Calculated properties

1. dicobalt germanide [Pnma, orthorhombic]: MACE-MPA-0 (machine-learned potential) unit cell volume (12 atoms) 138.9 Å³
2. HfZr7 [Immm, orthorhombic]: DFT (r2SCAN) unit cell volume (16 atoms) 369.3 Å³
3. TaNb6Co6 [R-3m]: DFT (r2SCAN) unit cell volume (hexagonal axes, 39 atoms) 550.1 Å³
4. Pb6Ge4Te5S5 [R3m, rhombohedral]: DFT-PBE unit cell volume (hexagonal axes, 60 atoms) 1687 Å³